Simulation summary

RbCe2Cl6 (C2/c); r2SCAN+U; theoretical E_g (direct): 0.25 eV
zinc blende boron nitride, v_B center; HSE06 (remark: another spin is within 0.1 eV); total magnetisation (charge state +1): 0 μB
ordered BiTe0.5S2.5 (Cmcm); HSE06+SOC; thermoelectric power of the undoped crystal at 300 K with density-of-states scattering: -727 μV K⁻¹; thermoelectric power of the undoped crystal at 600 K with density-of-states scattering: -502 μV K⁻¹; thermoelectric power of the undoped crystal at 900 K with density-of-states scattering: -368 μV K⁻¹
Ra3Pd2 (P63/mmc); r²SCAN; E_form: -0.40 eV per atom
ordered In1.75Ga0.25Bi (C2/m); r2SCAN+rVV10; partial DOS of In 5s states at E_F per eV and In atom: 0.13; partial DOS of In 5p states at E_F per eV and In atom: 0.26; partial DOS of Ga 4s states at E_F per eV and Ga atom: 0.052; partial DOS of Ga 4p states at E_F per eV and Ga atom: 0.45; partial DOS of Bi 6s states at E_F per eV and Bi atom: 0.051; partial DOS of Bi 6p states at E_F per eV and Bi atom: 0.37
Sr2ZnPN (P21/m); r2SCAN+SOC; intrinsic thermopower at 600 K: 428 μV K⁻¹; intrinsic thermopower at 900 K: 294 μV K⁻¹
K2Pa2Te5 (Cmce); r2SCAN+rVV10; effective density of states in the valence band at 300 K: 1.2e+20 cm^-3; E(VB) − E(VB−1) in the spin channel of the valence-band maximum: 0.01 eV; energy distance to the opposite-spin VBM: 0.50 eV
cubic aluminum arsenide (110) on cubic silver iodide (110); r2SCAN+rVV10; ideal work of separation: 0.56 J/m2; shortest interatomic distance across the interface: 2.49 Å; interface dipole Δ: -0.40 eV
Y3AuZn2 (P4/mmm), v_Zn⁰ center, 24-atom simulation cell, with respect to the elemental phases; r²SCAN; E_form: 1.44 eV
4H-silicon carbide, O_i-F_i associate; HSE06; transition level (+1/-1) above E_v: 1.10 eV; transition level (+1/-1) below E_c: 2.04 eV
La2Rh3AgSb4 (P-4m2); r²SCAN; electric field gradient V_zz at La: -2.25 ×10²¹ V/m²; quadrupole asymmetry parameter for lanthanum: 0.53; abs(C_Q) for La: 11.2 MHz; highest La NQR frequency: 2.33 MHz; electric field gradient V_zz at Ag: -1.22 ×10²¹ V/m²; quadrupole asymmetry parameter for silver: 0.00
Pd5AgHg2 (112) (P4/mmm); r²SCAN; WF: 4.74 eV
Bi2Al4O9 (Pbam), Bi on Al's site, site 4e at 0 0 0.26; r2SCAN with HSE06 band edges (remark: further charges may be stable); acceptor level (0/-1) above E_v: 3.35 eV; acceptor level (0/-1) below E_c: 0.74 eV
Ba2Sn3Sb (Fmmm); r²SCAN; interband contribution to ε_2 at 3 eV: 9.9; interband contribution to ε_2 at 5 eV: 6.5
Rb2CeO3 (C2/m); r²SCAN; Rb phonon band center: 91 1/cm; Ce phonon band center: 155 1/cm; O phonon band center: 304 1/cm
fluorite-type PtSn2 (Fm-3m), dilute Cu solute; r²SCAN (remark: it replaces Sn); dissolution energy at saturation: 0.12 eV; solute relaxation volume: -16.9 Å³ per solute atom